First-principles data

RbSbB2O6 (Cc) | r²SCAN shifted to the HSE06 gap | refractive index in the long-wavelength limit: 1.67 | high-frequency relative permittivity: 2.79 | optical constant n at 589 nm: 1.69 | long-wavelength Δn: 0.076 | Δn(589 nm): 0.079 | Abbe coefficient: 56
Rb3Tm2BiS6 (C2/m) | r²SCAN+rVV10 shifted to the HSE06 gap | refractive index in the long-wavelength limit: 2.31 | high-frequency relative permittivity: 5.35 | optical constant n at 589 nm: 2.44 | long-wavelength Δn: 0.135 | Δn(589 nm): 0.170 | Abbe coefficient: 14
Y2CdS4 thiospinel | r²SCAN+rVV10 shifted to the HSE06 gap | refractive index in the long-wavelength limit: 2.33 | high-frequency relative permittivity: 5.45 | optical constant n at 589 nm: 2.50 | E_onset (direct absorption, α = 1/μm): 2.44 eV | theoretical absorption onset relative to the band gap: 0.34 eV | E_onset (direct absorption, α = 10/μm): 3.84 eV
Li3Ho3ZrS8 (R-3m) | r²SCAN shifted to the HSE06 gap | refractive index in the long-wavelength limit: 2.40 | high-frequency relative permittivity: 5.77 | optical constant n at 589 nm: 2.56 | long-wavelength Δn: 0.151 | Δn(589 nm): 0.196 | E_onset (direct absorption, α = 1/μm): 2.79 eV
CaBi2O4 (R3m) | r²SCAN shifted to the HSE06 gap | refractive index in the long-wavelength limit: 2.32 | high-frequency relative permittivity: 5.36 | optical constant n at 589 nm: 2.46 | long-wavelength Δn: 0.014 | Δn(589 nm): 0.010 | E_onset (direct absorption, α = 1/μm): 2.94 eV
C13H14N6O3 (P-1) | r²SCAN+rVV10 shifted to the HSE06 gap | refractive index in the long-wavelength limit: 1.71 | high-frequency relative permittivity: 2.93 | optical constant n at 589 nm: 1.75 | long-wavelength Δn: 0.249 | Δn(589 nm): 0.274 | Abbe coefficient: 25
Mn2O(BO3) (P2_1/c) | r²SCAN+U shifted to the HSE06 gap | refractive index in the long-wavelength limit: 2.05 | high-frequency relative permittivity: 4.19 | optical constant n at 589 nm: 2.24 | long-wavelength Δn: 0.305 | Δn(589 nm): 0.572 | E_onset (direct absorption, α = 1/μm): 2.51 eV
CaZrGe2O7 (C2) | r²SCAN shifted to the HSE06 gap | refractive index in the long-wavelength limit: 1.79 | high-frequency relative permittivity: 3.22 | optical constant n at 589 nm: 1.82 | long-wavelength Δn: 0.036 | Δn(589 nm): 0.037 | Abbe coefficient: 47